First-principles data

We ran HSE on ordered Zr0.25Ti0.75O2 (Pm, no. 6) and found that its unit cell volume (12 atoms) is 145.6 Å³.
We ran HSE on NbO4Sc (P2_1, no. 4) and found that its unit cell volume (12 atoms) is 142.2 Å³.
When PdPtS2Se2 (C2/m, no. 12) is calculated with r2SCAN+D3(BJ), the unit cell volume (Z = 2) is 251.9 Å³ and the volume per atom is 20.99 Å³.
We ran HSE on MnNbTa (Imma, no. 74) (remark: doubtful) and found that its unit cell volume (Z = 4) is 203.0 Å³.
When BaCuSF (P4/nmm) is calculated with r²SCAN, the unit cell volume is 151.9 Å³ and the number of formula units Z is 2.
We ran r2SCAN+rVV10 on ZnSn2Sb2 (I41/amd) and found that its unit cell volume is 637.6 Å³ and its number of formula units Z is 4.
When rock-salt SY is calculated with GGA-PBEsol, the unit cell volume is 162.6 Å³, the number of formula units Z is 4 and the volume per atom is 20.32 Å³.
We ran PET-OMat-S (machine-learned potential) on CGaTa2 MAX phase (P6_3/mmc, no. 194) and found that its unit cell volume (8 atoms) is 115.7 Å³.
When CuFePd4Pt3 (Fmm2, no. 42) is calculated with SevenNet-0 (machine-learned potential), the unit cell volume (36 atoms) is 532.1 Å³.
We ran r²SCAN on Ag2Mo2O8Pb (R-3m, no. 166) and found that its unit cell volume (hexagonal axes, 39 atoms) is 590.0 Å³ and its volume per atom is 15.13 Å³.
We ran GGA-PBE on In5IrLa (P4/mmm, no. 123) and found that its unit cell volume (Z = 1) is 174.8 Å³.
We ran DFT-LDA on Cs2SnCl4Br2 (C2/m) and found that its unit cell volume (Z = 2) is 528.8 Å³.
When Ga3InO6 (Cm, no. 8) is calculated with PET-OMat-S (machine-learned potential), the unit cell volume is 238.2 Å³, the number of formula units Z is 2 and the volume per atom is 11.91 Å³.
We ran r2SCAN+D3(BJ)-ATM on GeMg4O8Si (F-43m, no. 216) and found that its unit cell volume is 538.9 Å³, its number of atoms in the cell is 56 and its volume per atom is 9.624 Å³.
We ran r²SCAN on CuTi4Zn (P4/mmm, no. 123) and found that its unit cell volume is 93.81 Å³ and its number of atoms in the cell is 6.
We ran PBE+U on SrMn2P2O10 (Fddd) and found that its unit cell volume is 1424 Å³, its number of formula units Z is 8 and its volume per atom is 11.87 Å³.
We ran r2SCAN+D4 on NbSeS (Pnma) and found that its unit cell volume (12 atoms) is 256.8 Å³.
When GaLi2LuS4 (I-4, no. 82) is calculated with MS-PBEl, the unit cell volume (16 atoms) is 364.6 Å³.
We ran r²SCAN on AuCu2Pt2 (Cmmm, no. 65) and found that its unit cell volume is 145.5 Å³ and its number of atoms in the cell is 10.
We ran r²SCAN on RbKAgPS4 (I-4) and found that its unit cell volume (16 atoms) is 424.8 Å³.
When O3SbTl (P-31m, no. 162) is calculated with r2SCAN+rVV10, the unit cell volume is 228.1 Å³ and the number of formula units Z is 2.
We ran r²SCAN on As2Cu6O6SSe (R3, no. 146) and found that its unit cell volume (hexagonal axes, Z = 3) is 847.1 Å³.
When B2O6PaTl (C2/c, no. 15) is calculated with r²SCAN, the unit cell volume (40 atoms) is 595.6 Å³.
When EuO7Si2Ti (Cmcm, no. 63) is calculated with PBE+U, the unit cell volume is 569.4 Å³ and the number of atoms in the cell is 44.
When Mg2Mn5STe6 (R3m, no. 160) is calculated with PET-OMat-S (machine-learned potential) (remark: not the ground state), the unit cell volume (hexagonal axes, Z = 3) is 1315 Å³.
We ran PBE0 on SrSe (R3m) and found that its unit cell volume (hexagonal axes) is 372.6 Å³ and its number of atoms in the cell is 12.
When C2CdO6Tl2 (R-3m, no. 166) is calculated with r2SCAN+rVV10, the unit cell volume (hexagonal axes, 33 atoms) is 470.9 Å³.
When C9GdHf16MnN36 (P3, no. 143) is calculated with r²SCAN, the unit cell volume is 779.9 Å³ and the number of formula units Z is 1.
We ran rVV10 on WS2 (P63/mmc) and found that its unit cell volume is 111.0 Å³ and its number of formula units Z is 2.
When 1T-LiTiS2 (P-3m1) is calculated with HSE, the unit cell volume (4 atoms) is 62.24 Å³ and the volume per atom is 15.56 Å³.
When Ag2Ta (Cmcm, no. 63) is calculated with EAM (force field), the unit cell volume (12 atoms) is 212.6 Å³.
When CsCdBi (P4/nmm) is calculated with r2SCAN+rVV10, the unit cell volume (6 atoms) is 227.2 Å³.